DFT results

At the r2SCAN level, Pd4Pt4Sn (I4/mmm) shows a unit cell volume (Z = 2) of 279.7 Å³ and a volume per atom of 15.54 Å³.

According to r2SCAN+rVV10, BrF2 (P1, triclinic) has a cell volume (6 atoms) of 109.1 Å³.

At the r2SCAN level, Rb2CdSnTe4 (I-42m) shows a unit cell volume of 598.2 Å³ and a number of formula units Z of 2.

According to PBEsol, Cd2Pb2SSe3 (R3m, rhombohedral) has a cell volume V (hexagonal axes) of 754.0 Å³, a number of formula units Z of 3 and a volume per atom of 31.42 Å³.